Simulation summary

Compound, Space group, Case, Method, Result
SrFeP, P4/nmm, -, r2SCAN+rVV10, "ωp 1.95 eV; square root of the mean-square Fermi velocity 2.65 ×10⁵ m/s; ρ0 × λ 37.2 ×10⁻¹⁶ Ω m²; smallest intraband plasma frequency 1.80 eV; ωp,max 2.02 eV; resistivity–mean free path product along the best axis 35.5 ×10⁻¹⁶ Ω m²"
CaTiIr2Si, I-4m2, -, r²SCAN, density of states at the Fermi level with spin-orbit coupling 0.54 per eV per atom; E_coh with spin-orbit coupling 5.68 eV/atom
ordered In0.4Ga0.4Al0.2Sb, R3m, -, r2SCAN+SOC, formation enthalpy -0.22 eV/atom
Pd4Au, Immm, -, r²SCAN, magnetic moment at the Au site 0.04 μB
NbVZn4, F-43m, -, r²SCAN, average Nb Bader charge 0.68 e; average V Bader charge 0.75 e; average Zn Bader charge -0.36 e
YNiB2, Pnma, spin-orbit: if heavy, r2SCAN with the coupling to phonons, "electronic heat capacity coefficient calculated with r2SCAN, after any correction for spin-orbit interaction 7.13 mJ/(mol K²)"
C6H10BaNiO11, Cc, -, r2SCAN+U+rVV10, conduction-band effective mass 27.00 m_0
SrAsH, P21/m, -0.8% biaxial strain in the (010) plane, HSE, calculated minimum vertical band gap 1.353 eV; E_strained − E_unstrained 0.616 meV per atom; average in-plane stress (σxx + σyy)/2 (tensile > 0) -0.557 GPa
CaLa3Se4, Pm-3m, "neutral La antisite on the Ca site (LaCa), 32-atom cell", GGA-PBEsol, density of electronic states g(E) within roughly 0.4 eV on either side of the Fermi level 0.539 states/eV per atom
α-FeSi2 on a Ge(111) substrate, -, -, r2SCAN with HSE06 band edges, n-type barrier height 0.70 eV; p-type barrier height -0.05 eV
ZrSe, P4/nmm, on the lattice of ZrS, WC, density of electronic states g(E) within roughly 0.2 eV on either side of the Fermi level 0.639 states/eV per atom
Tl3MnSe4, I-43m, -, r2SCAN+rVV10, net magnetic moment μ 0.25 μ_B/atom
KTl2Cu2Br7, I4/mmm, -, r2SCAN+rVV10, density of states at the Fermi level with spin-orbit coupling 0.22 per eV per atom
Hf2Co17, R-3m, -, r²SCAN, formation enthalpy -0.07 eV/atom
SrCaSbF2, I4mm, -, r²SCAN, electron occupation of the 5s subshell per antimony atom 1.8; occupied Sb 5s band center relative to the Fermi level -8.75 eV; electron occupation of the 5p subshell per antimony atom 4.4; occupied Sb 5p band center relative to the Fermi level -1.81 eV; electron occupation of the 2p subshell per fluorine atom 5.8; occupied F 2p band center relative to the Fermi level -6.80 eV
Na3LaU2N6, C2/m, -, r²SCAN, electron occupation of the 5f subshell per uranium atom 2.6; centroid of the occupied U 5f PDOS (E_VBM = 0) -1.69 eV; electron occupation of the 2p subshell per nitrogen atom 3.9; centroid of the occupied N 2p PDOS (E_VBM = 0) -2.14 eV